Computed values

Crystal	Symmetry	Theory	Total magnetic moment [μB per formula unit]
MgZr2Ag	P4/mmm	DFT-r2SCAN	0.00
Mn3HgTe4	P1, no. 1	DFT-HSE06	0.00
Ni3Mn2Sb(PO4)6	P1, no. 1	r2SCAN+U	13.00
Sr2ZnF2	I4/mmm, no. 139	DFT-r2SCAN	0.00